| crystal | space group | method | heat capacity at constant pressure at 300 K by PBEsol [J/(mol K)] |
|---|---|---|---|
| potassium lanthanum fluoride (KLaF₄) | P4/mmm, tetragonal | PBEsol, quasi-harmonic to first order, at constant pressure, with the electrons' part, if any | 141.0 |